DFT results

Within r²SCAN+SOC, Ta$_{2}$SiC [Immm, #71] is found to have a conventional cell volume (Z = 2) of 116.9 Å³ and a volume per atom of 14.61 Å³.
Within PET-OMAD-S (machine-learned potential), Ba$_{2}$RuH$_{6}$ [Fm-3m, #225] is found to have a cell volume V of 502.7 Å³ and a number of formula units Z of 4.
Ag$_{2}$CdP$_{8}$ [P2$_{1}$/c, #14] was studied in r²SCAN+rVV10, where its conventional cell volume equals 427.7 Å³ and its number of formula units Z equals 2.
Ge$_{5}$C$_{3}$ [P-43m, #215] was studied in DFT (PBE), where its volume of the unit cell equals 118.9 Å³, its number of atoms in the cell equals 8 and its volume per atom equals 14.86 Å³.
SrCaScInTe4 [P2/m] was studied in DFT (r2SCAN), where its cell volume V equals 266.1 Å³ and its number of formula units Z equals 1.
Ga4Te7Cl2 [P2/m] was studied in r²SCAN+rVV10, where its unit cell volume (13 atoms) equals 400.5 Å³.
Te [P3$_{1}$21, #152] was studied in PBEsol+D3 (remark: doubtful: it relaxed to a cell whose proportions differ from the given one's by over 8%), where its unit cell volume equals 92.68 Å³, its number of atoms in the cell equals 3 and its volume per atom equals 30.89 Å³.
Within DFT (r2SCAN), Ca$_{2}$ScAl$_{3}$ [P6$_{3}$/mmc, #194] is found to have a cell volume V of 283.7 Å³ and a number of atoms in the cell of 12.
Li$_{3}$CoNi$_{5}$Ge$_{3}$ [Imm2, #44] was studied in PET-OMat-S (machine-learned potential), where its conventional cell volume (24 atoms) equals 271.3 Å³.
ScAl$_{7}$O$_{12}$ [R3, #146] was studied in DFT (r2SCAN), where its unit cell volume (hexagonal axes) equals 532.2 Å³ and its number of formula units Z equals 3.
Within DFT (r2SCAN), SnBr$_{2}$ [P-3m1, #164] is found to have a cell volume (Z = 1) of 107.7 Å³.
K$_{3}$Sc(O$_{2}$)$_{3}$ [P6$_{3}$/m, #176] was studied in DFT (r2SCAN), where its unit cell volume equals 356.6 Å³ and its number of atoms in the cell equals 20.
Within DFT (r2SCAN), SrPdTeF [P4/nmm] is found to have a unit-cell volume (8 atoms) of 169.7 Å³.
TaNbC [P3m1, #156] was studied in DFT (r2SCAN), where its unit cell volume (3 atoms) equals 41.93 Å³.
La$_{2}$Cu$_{4}$P$_{3}$ [I-4m2, #119] was studied in DFT (r2SCAN), where its unit-cell volume equals 321.9 Å³ and its number of atoms in the cell equals 18.
Ca2LaCP [P4mm] was studied in DFT (PBEsol), where its unit cell volume (Z = 1) equals 122.4 Å³.
Within DFT (r2SCAN), Sc$_{3}$Zr$_{2}$TiN$_{6}$ [C2/m, #12] is found to have a unit cell volume (24 atoms) of 270.7 Å³.
Within rev-vdW-DF2, SnNbS$_{2}$ [P6$_{3}$/mmc, #194] is found to have a cell volume V of 167.8 Å³, a number of atoms in the cell of 8 and a volume per atom of 20.98 Å³.
NbMoSi$_{4}$ [Cmme, #67] was studied in MACE-MPA-0 (machine-learned potential), where its unit cell volume equals 335.4 Å³ and its number of formula units Z equals 4.
Nb$_{2}$NiZn [P4/mmm, #123] was studied in DFT (r2SCAN), where its cell volume V (Z = 1) equals 59.76 Å³ and its volume per atom equals 14.94 Å³.
Within PET-OMat-S (machine-learned potential), orthorhombic PtSi is found to have a unit cell volume of 122.5 Å³ and a number of formula units Z of 4.
Within DFT (r2SCAN), In$_{3}$Al$_{2}$BP$_{6}$ [P3m1, #156] is found to have a conventional cell volume (12 atoms) of 259.3 Å³.
CuCd$_{2}$GaS$_{4}$ [I-42m, #121] was studied in PET-MAD-S 1.6+D3(BJ) (machine-learned potential), where its conventional cell volume (16 atoms) equals 343.4 Å³ and its volume per atom equals 21.46 Å³.
Within mBEEF, YMo$_{2}$Al$_{4}$ [I4/mmm, #139] is found to have a unit cell volume (Z = 2) of 238.5 Å³ and a volume per atom of 17.04 Å³.